Calculated properties

Compound & Space group & Theory & Result \\
\hline
cubic Laves phase YRh2(100)/rhombohedral As(0001) stack & - & r2SCAN+rVV10 & work of separation 2.72 J m⁻²; shortest distance across the interface 2.32 Å; work function of YRh2 minus that of As -0.659 eV \\
In2PAs & Pmc21 & HSE06 & theoretical minimum direct band gap 0.900 eV \\